## F8MgO2V2 (space group C2/m, monoclinic)
r²SCAN and r²SCAN+rVV10 results
ion-clamped dielectric constant: 2.30
lattice contribution to the permittivity ε_latt: 2.31
refractive index: 1.52
birefringence: 0.057
optical reflectivity at photon energies below Eg: 0.042
electronic contribution to the polarizability: 12.9 Å³ per formula unit

## BeCd4Te5 (beryllium cadmium telluride) (space group Imm2, orthorhombic), (100) face, 8.9-Å-thick slab
HSE06 hybrid DFT results
computed E_gap: 2.4 eV

## AsBa4N (space group P2/m, monoclinic)
r²SCAN+rVV10 results
ΔE_hull: 114 meV/atom
crystal binding energy relative to isolated atoms: 3.57 eV per atom
crystallographic density Dx: 4.09 g cm⁻³

## Ni-Zn-Al compound NiZnAl4 (space group I4/mcm, tetragonal)
r2SCAN meta-GGA results
crystallographic density Dx: 4.27 g cm⁻³
formation energy with respect to competing phases: 30 meV/atom
crystal binding energy relative to isolated atoms: 3.66 eV per atom
electronic density of states at the Fermi level N(EF): 0.30 per eV per atom

## Sc2Zr3TaN6 (scandium zirconium tantalum nitride) (space group C2/m, monoclinic)
r2SCAN meta-GGA results
visible light transmittance of a 10 nm film: 69 %
spectral extent of optical hyperbolicity: 0.00 eV
mean ε2 over 800–2500 nm (interband only, no Drude term): 43

## Ti-Nb-Mo compound Ti3Nb2Mo (space group P21/m, monoclinic)
r2SCAN meta-GGA results
spectral extent of optical hyperbolicity: 0.00 eV
mean ε2 over 800–2500 nm (interband only, no Drude term): 66

## Tl3DyTm2Se6 (thallium dysprosium thulium selenide) (space group C2/m, monoclinic)
r²SCAN+rVV10 shifted to the HSE06 gap results
remark: 4f levels left out
computed offset of the absorption onset above the band gap: 1.34 eV
energy at which direct absorption first reaches 10 per micrometre: 3.41 eV
589 nm absorption coefficient due to k-conserving transitions: 0.00 per μm
ideal PCE at 0.5 μm absorber thickness (direct transitions only): 3.0 %

## Co-Ni-Al compound CoNi4Al5 (space group P4/mmm, tetragonal)
r2SCAN meta-GGA results
rigidity modulus: 93.2 GPa
Young's modulus E: 238 GPa
Poisson ratio (ν): 0.28
crystallographic density Dx: 6.10 g cm⁻³
bulk modulus B: 177 GPa
universal anisotropic index: 1.3

## NaTl-type GaLi
r2SCAN meta-GGA results
electrical resistivity due to phonon scattering at 300 K in the direction of highest conductivity (r²SCAN plus any spin-orbit coupling correction): 37.64 micro-ohm cm

## Ba-In-Sn compound Ba3In2Sn3 (space group Cmcm, orthorhombic)
r²SCAN+rVV10 results
area-weighted mean surface energy from the Wulff construction: 0.64 J/m²
Wulff shape flatness: 1.07
crystal elongation from the Wulff construction: 1.04
Wulff shape sphericity Ψ: 0.94
formation energy E_f of 5 nm NPs: -0.547 eV per atom

## Hf-Ni-Pd compound HfNiPd2 (space group P4/mmm, tetragonal)
r2SCAN meta-GGA results
L* (CIELAB colour): 83
redness (a*): 1
color parameter b*: 2
CIELAB chroma C*: 2

## Ba-Pd-Sn compound Ba3Pd4Sn2 (space group C2/m, monoclinic)
r2SCAN meta-GGA results
imaginary part of the dielectric constant due to interband transitions at 0.5 eV: 49
imaginary part of the dielectric constant due to interband transitions at 0.75 eV: 24
imaginary part of the dielectric constant due to interband transitions at 1 eV: 22
imaginary part of the dielectric constant due to interband transitions at 1.25 eV: 21
imaginary part of the dielectric constant due to interband transitions at 1.5 eV: 13
imaginary part of the dielectric constant due to interband transitions at 2 eV: 12

## Pb4SSe2Te (space group Cm, monoclinic)
PET-MAD-S 1.6 (machine-learned potential) results
lowest zone-center optical phonon frequency (negative if imaginary): 26.66 1/cm

## ErPtP (erbium platinum phosphide) (space group F-43m, cubic)
DFT-LDA results
computed E_gap: 0.0 eV

## Ba2MgH6 (space group R-3m)
r²SCAN+rVV10 results
enthalpy of formation: -0.6 eV per atom

## Hf2SiP3 (space group P-4m2)
r2SCAN meta-GGA results
average Bader volume of Hf: 12.5 Å^3
average Bader volume of Si: 14.8 Å^3
average Bader volume of P: 19.5 Å^3

## AlB2-type B2Hf
r²SCAN + spin-orbit coupling results
remark: The undoped crystal's own electrons and holes change the coefficient by 10 μV/K or more up to 10²¹ per cm³ at 300 K, up to 10²¹ at 600 K and up to 10²¹ at 900 K, and the second set's often at heavier doping and lower temperature too. Those values, of which some even have their sign reversed, hang on the overlap, and on giving electrons and holes the same relaxation time. r2SCAN can close a real gap. HSE06 gives these bands no gap
σ/τ at zero doping and T = 300 K: 440 ×10¹⁸ per Ω m s
σ/τ at zero doping and T = 600 K: 440 ×10¹⁸ per Ω m s
σ/τ at zero doping and T = 900 K: 430 ×10¹⁸ per Ω m s

## MnF2 (manganese fluoride) (space group Pa-3, cubic)
r²SCAN+U results
Mn-projected ⟨ωph⟩: 192 1/cm
F-projected ⟨ωph⟩: 266 1/cm

## Ta2Co (space group I4/mcm)
r2SCAN meta-GGA results
optical reflectivity R at 450 nm: 55 %
optical reflectivity R at 550 nm: 57 %
optical reflectivity R at 633 nm: 60 %
optical reflectivity R at 650 nm: 60 %

## Ba-Ca-Sn compound BaCaSn4 (space group F-43m, cubic)
HSE06 hybrid DFT results
computed E_gap: 0.0 eV

## Ru-Pd compound Ru3Pd4 (space group C2/m, monoclinic)
r²SCAN+SOC results
remark: doubtful: it includes the strain energy of another functional's geometry
enthalpy of formation: 0.2 eV per atom

## MgSn4Se5 (magnesium tin selenide) (space group I4/m, tetragonal)
SOGGA results
volume per atom: 25 Å3/atom

## AlBe2SbTe2 (space group P63mc, hexagonal)
r²SCAN+rVV10 results
volume per atom: 25 Å3/atom

## alpha-Mg2O7V2 (space group P21/c, monoclinic)
r2SCAN meta-GGA results
bulk modulus: 102 GPa

## FGaO4S (space group C2/c, monoclinic)
r²SCAN shifted to the HSE06 gap results
refractive index for 589 nm light polarised at an angle of 53° to the a-axis: 1.63
index of refraction along b at a wavelength of 589 nm: 1.64
principal refractive index at 589 nm (axis inclined 23° to c): 1.64

## CO5Sc6 (space group C2/m, monoclinic)
r2SCAN meta-GGA results
optical reflectivity R at 450 nm: 31 %
optical reflectivity R at 550 nm: 76 %
optical reflectivity R at 633 nm: 84 %
optical reflectivity R at 650 nm: 85 %

## La2HfO5 (lanthanum hafnium oxide) (space group Pnma, orthorhombic)
r²SCAN shifted to the HSE06 gap results
refractive index along the a axis at 589 nm: 1.98
index of refraction along b at a wavelength of 589 nm: 1.98
refractive index along the c axis at 589 nm: 1.97

## CuRhSnS4 (copper rhodium tin sulfide) (space group Imma, orthorhombic), electron carriers
r²SCAN + spin-orbit coupling results
remark: The undoped crystal's own electrons and holes change the coefficient by 10 μV/K or more up to 10¹⁹ per cm³ at 900 K, and the second set's often at heavier doping and lower temperature too. Those values hang on the gap, and on giving electrons and holes the same relaxation time. r2SCAN usually makes a gap too narrow. HSE06 gives these bands a gap of 1.55 eV
Seebeck coefficient (1e+18 cm⁻³ doping, 300 K): -529 μV K⁻¹
Seebeck coefficient (1e+19 cm⁻³ doping, 300 K): -334 μV K⁻¹
Seebeck coefficient (1e+20 cm⁻³ doping, 300 K): -162 μV K⁻¹
Seebeck coefficient (1e+21 cm⁻³ doping, 300 K): -54 μV K⁻¹

## BNaS2 (space group R-3c, rhombohedral), positive charge carriers (holes)
r²SCAN + spin-orbit coupling results
Seebeck coefficient (1e+18 cm⁻³ doping, 300 K): 507 μV K⁻¹
Seebeck coefficient (1e+19 cm⁻³ doping, 300 K): 312 μV K⁻¹
Seebeck coefficient (1e+20 cm⁻³ doping, 300 K): 145 μV K⁻¹
Seebeck coefficient (1e+21 cm⁻³ doping, 300 K): 51 μV K⁻¹

## Ti-Cu-Zn compound TiCuZn (space group P4/nmm, tetragonal)
r2SCAN meta-GGA results
volume per atom: 14 Å3/atom

## Mg30AlTiO32 (magnesium aluminum titanium oxide) (space group P4/mmm, tetragonal)
r²SCAN+U results
enthalpy of formation: -3.0 eV per atom

## As6Ca3Cd6La3NaSe5 (space group P3m1, trigonal)
r2SCAN meta-GGA results
volume per atom: 27 Å3/atom